SnGeO$_4$ (Cmmm); r²SCAN; electron effective mass m*: 0.23 m₀
Ag$_8$Cd (I4/mmm); GFN1-xTB (tight binding); atomic volume: 18.8 Å³ per atom
SrAg$_4$In$_6$ (P$\bar{6}$m2); r²SCAN (remark: metallic, and in good metals electrons carry most of the heat); Pugh ratio (K/G): 4.17; longitudinal sound velocity: 3.16 km/s; transverse sound velocity: 1.35 km/s; mean acoustic wave velocity: 1.52 km/s; Debye temperature: 158 K; minimum lattice contribution to the thermal conductivity: 0.40 W/m-K
FrCuCoS$_2$ (I$\bar{4}$m2); r²SCAN; avg. Bader charge (Fr): 0.81 e; avg. Bader charge (Cu): 0.50 e; avg. Bader charge (Co): 0.83 e; avg. Bader charge (S): -1.07 e